Calculated properties

Formula	Symmetry	Case	lab value	Theory	Remark	Result
ordered PdAl₀.₅Ga₀.₅	No. 123	(2,2) superlattice	-	r²SCAN	-	V/N 14 Å3/atom
BaAg₂MgV₂O₈	No. 147	-	-	r²SCAN	without LO-TO splitting	ω_max(Γ) 878 1/cm
C15 yttrium dialuminide	-	-	-	r²SCAN	-	EFG tensor eigenvalue Vzz for Y 0.00 ×10²¹ V/m²; EFG tensor eigenvalue Vzz for Al 1.19 ×10²¹ V/m²; Al-site field-gradient asymmetry parameter 0.00; magnitude of e²qQ/h at the Al site 4.23 MHz; highest zero-field quadrupole resonance frequency of the Al nuclei 1.27 MHz
NaLa₅S₈	No. 82	-	-	r²SCAN	-	elastic stiffness constant C11 124 GPa; elastic stiffness constant C12 33.3 GPa; elastic stiffness constant C13 40.7 GPa; elastic stiffness constant C33 130 GPa; elastic stiffness constant C44 31.2 GPa; elastic stiffness constant C66 27.1 GPa
CuMg₂AlSe₄	No. 121	absolute temperature 600 K	-	r²SCAN	-	a-axis lattice thermal conductivity 2.4 W/m-K; κph ∥ b 2.4 W/m-K; lattice part of the thermal conductivity along c 2.5 W/m-K
ZrGeTe₃Se	No. 36	-	-	r2SCAN+rVV10 and r2SCAN	-	average longitudinal optical (LO) phonon energy 19 meV
ordered MoSe₁.₅S₀.₅	No. 187	-	-	r2SCAN+rVV10 and r2SCAN	-	maximum thickness-shear-mode (TSM) coupling coefficient k² 0.0 %; max. e31,f (clamped film) 0.00 C/m²; largest piezoelectric energy harvesting (PEH) figure of merit 0 GPa
CuMoO2	R-3m	-	-	r2SCAN+U, by a search for non-collinear orders	-	net moment μ_net with unconstrained spin directions 0.00 μB per formula unit
monoclinic Nb₂Se(100)/fcc Rh(110) interface	-	-	-	r2SCAN+rVV10	-	work of interfacial separation 3.39 J/m2; shortest interfacial contact distance 2.51 Å; work function of Nb₂Se minus that of Rh -0.51 eV
NiHfON	No. 11	-	-	r²SCAN	-	G-modulus 66.3 GPa; Young's modulus 177 GPa; lateral contraction ratio ν 0.34; density ρ 10.6 g cm⁻³; K 173 GPa; universal anisotropy factor AU 2.7
Sr₂MnTiO₆	No. 225	-	Sr2MnTiO6 (double perovskite, I4/m): static permittivity = 98 (ceramic, intrinsic, approximate, grain boundary and electrode contributions excluded)	r2SCAN+U and HSE06	-	static relative permittivity 57
Sr5CaAl2O8F2	Fmm2	La on Ca's site, in the growth that favours it most	-	r2SCAN with HSE06 band edges	further charges may be stable	defect formation energy ΔHD,q (q = +1, EF = EV) -3.39 eV
Fe10AlB3	Fm-3m	-	-	r²SCAN	-	electron occupation of the 3d subshell per iron atom 6.7; normalized first moment of the occupied Fe 3d projected density of states about EF -2.82 eV; electron occupation of the 3p subshell per aluminum atom 2.7; normalized first moment of the occupied Al 3p projected density of states about EF -3.73 eV; electron occupation of the 2p subshell per boron atom 2.9; normalized first moment of the occupied B 2p projected density of states about EF -4.38 eV
K₃SeF	No. 221	-	-	GW (G₀W₀@LDA)	-	computed minimum direct band gap 3.812 eV
Ta₂NbMoSe₈	No. 187	indium at the niobium position, substituted fraction x = 1/4	-	r²SCAN	doubtful: the cells may differ in a second way, such as a distortion that only some of them made, so their differences needn't come from the stated change	density of states within about 0.4 eV of the Fermi energy 0.423 states/eV per atom
Te2S3	I4/mmm	-	-	r2SCAN+rVV10	-	net magnetization 0.0 Bohr magnetons per atom
Fe₃Ni₂Pd	No. 65	-	-	r²SCAN	-	G-modulus 77.2 GPa; Young's modulus 204 GPa; lateral contraction ratio ν 0.32; density ρ 9.01 g cm⁻³; K 187 GPa; universal anisotropy factor AU 1.7
SrGaH₅	No. 62	-	-	r²SCAN	-	magnitude of e²qQ/h at the Ga site 4.02 MHz; highest zero-field quadrupole resonance frequency of the Ga nuclei 2.06 MHz
Sc₂In₄O₉	No. 165	indium monovacancy, Wyckoff 4d, x = 1/3, y = 2/3, z = 0.02	-	r2SCAN with HSE06 band edges	further charges may be stable	FWHM at room temperature of the luminescence from electron capture by a centre of charge -2 0.67 eV
Ba₂MgZrS₅	No. 36	-	-	r2SCAN+rVV10 and r2SCAN	-	Frohlich constant for electrons 2.61; polaron binding energy for electrons 79 meV; polaron effective mass m*p (electron) 1.3 mₑ; Fröhlich polaron coupling constant for holes 3.17; hole polaron binding energy 96 meV
Mg₄RhCu₃	No. 123	-	-	r²SCAN	-	EFG tensor eigenvalue Vzz for Mg -0.54 ×10²¹ V/m²; Mg-site field-gradient asymmetry parameter 0.98; magnitude of e²qQ/h at the Mg site 2.59 MHz; highest zero-field quadrupole resonance frequency of the Mg nuclei 0.687 MHz; EFG tensor eigenvalue Vzz for Rh -1.62 ×10²¹ V/m²; Rh-site field-gradient asymmetry parameter 0.00
Sr₂MgAu₃Zn₄	No. 115	-	-	r²SCAN	-	bandwidth of hyperbolic dispersion 0.00 eV; average interband dielectric loss factor ε″ over the 800–2500 nm band 36
(100)-oriented Ta₁₂O₂₉ surface	No. 12	half a layer of O termination above Ta, O (out of TaO), half a layer of O, Ta (out of TaO), O, O, half a layer of O and Ta	-	r²SCAN	-	electron work function 3.0 eV
F-43m NbFeSb(100) on Pm-3m SrTiO3(100)	-	-	-	r2SCAN+rVV10 with HSE06 band edges	-	valence band step from SrTiO₃ to NbFeSb 2.47 eV; conduction band step from SrTiO₃ to NbFeSb 0.39 eV
oP₁₀-CrB₄(001)/bcc Nb(110) interface	-	-	-	r2SCAN+rVV10	-	work of interfacial separation 4.82 J/m2; shortest interfacial contact distance 2.25 Å; work function of CrB₄ minus that of Nb 0.175 eV
Ca₃Al₂Si₃O₁₂ garnet	-	aluminum monovacancy	-	r2SCAN with HSE06 band edges	further charges may be stable	E_ZPL (electron capture, initial charge -2) 4.05 eV; Franck-Condon shift dFC for capture of an electron by a center of charge -2 1.20 eV; mean phonon energy Eph for capture of an electron by the -2 charge state 82 meV; lower bound on the Huang–Rhys factor S for electron capture in charge state -2 14.6; classical electron capture barrier for charge state -2 1.69 eV; peak emission energy Eem for electron capture at charge -2 (if radiative) 2.85 eV
CaMg3Ti4N8	P1	-	-	PET-MAD-S 1.6 (machine-learned potential)	-	lowest zone-center optical phonon frequency (negative if imaginary) 139.8 1/cm
La₂Ir₂Ni	No. 71	-	-	PET-OMat-S (machine-learned potential)	-	arithmetic mean of the Voigt and Reuss shear moduli 27.05 GPa; Young's modulus (Voigt–Reuss–Hill average) 74.89 GPa; isotropic Poisson ratio (VRH) 0.384; longitudinal acoustic velocity (polycrystalline average) 3.566 km s⁻¹; transverse elastic wave velocity in the polycrystal 1.547 km s⁻¹; θD^el 188.0 K
Li₅AgHg₃Sb₄	No. 111	-	-	r2SCAN+rVV10	-	E_f -0.4 eV per atom
alpha-KHF2	I4/mcm	interstitial Li, in the growth that favours it most	-	r2SCAN with HSE06 band edges	-	defect formation energy ΔHD,q (q = +1, EF = EV) -3.47 eV; defect formation energy ΔHD,q (q = 0, EF = EV) 5.71 eV
HfSiTe	P4/nmm	holes	-	r2SCAN with spin–orbit coupling	The undoped crystal's own electrons and holes change the coefficient by 10 μV/K or more up to 10²¹ per cm³ at 300 K, up to 10²¹ at 600 K and up to 10²¹ at 900 K, and the second set's often at heavier doping and lower temperature too. Those values, of which some even have their sign reversed, hang on the overlap, and on giving electrons and holes the same relaxation time. r2SCAN can close a real gap. HSE06 gives these bands no gap	thermoelectric power at 600 K and a carrier density of 1e+20 cm⁻³ -5 uV/K
Nb₃SeBr₃Cl₄	No. 156	-	-	r2SCAN+rVV10 shifted to the HSE06 gap	-	ordinary-ray index of refraction at a wavelength of 589 nm 2.40; n (E ∥ c, λ = 589 nm) 2.55